Computed values

Cu3AgPb2Te6 (P1) / hybrid DFT (HSE06) / volume of the unit cell (Z = 1) 372.1 Å³
Br$_{6}$HgSrU (P-31c, No. 163) / r2SCAN+rVV10 / volume of the unit cell (18 atoms) 716.2 Å³
AlAs$_{2}$Ga (P3m1, No. 156) / DFT (PBEsol) / volume of the unit cell 365.0 Å³ / number of formula units Z 4 / volume per atom 22.81 Å³
alpha-indium(I) chloride / DFT (PBE) / volume of the unit cell (Z = 32) 1996 Å³ / volume per atom 31.18 Å³
BiGe$_{2}$O$_{3}$ (C2/m, No. 12) / DFT (LDA) / volume of the unit cell (Z = 4) 390.8 Å³ / volume per atom 16.28 Å³
TiCuAl2 (P4/mmm) / PET-MAD-S 1.6 (machine-learned potential) / volume of the unit cell (Z = 1) 57.51 Å³
R8 germanium / PET-OMAD-S (machine-learned potential) / volume of the unit cell (hexagonal axes, 24 atoms) 489.3 Å³ / volume per atom 20.39 Å³
AgF$_{6}$InRb$_{2}$ (Fm-3m, No. 225) / hybrid DFT (HSE06) / volume of the unit cell 732.4 Å³ / number of atoms in the cell 40
GeMnSe4 (C2/m) / rVV10 / volume of the unit cell (Z = 2) 264.4 Å³
Fr₂NaScAt₆ (Fm3̄m, No. 225) / r2SCAN+rVV10 / volume of the unit cell (40 atoms) 1835 Å³
Ba5Ta4O15 (P-3m1) / DFT (r2SCAN) / volume of the unit cell (Z = 1) 345.4 Å³ / volume per atom 14.39 Å³
SSeTi (P-6m2, No. 187) / GFN1-xTB (tight binding) (remark: doubtful: it relaxed to a cell whose proportions differ from the given one's by over 8%) / volume of the unit cell (Z = 2) 108.1 Å³ / volume per atom 18.02 Å³